Computed values

r2SCAN run on CuAu-ordered AlGaN2 finished: unit cell volume (4 atoms) = 43.66 Å³
r2SCAN run on Ba3TaNbO8 (R3m, #160) finished: unit cell volume (hexagonal axes) = 680.8 Å³, number of formula units Z = 3, volume per atom = 17.46 Å³
OFR2 run on CoNiAs (Pnma, #62) finished: unit cell volume = 142.8 Å³, number of formula units Z = 4
HSE06 run on InAl3O6 (C2/c, #15) finished: unit cell volume = 418.0 Å³, number of atoms in the cell = 40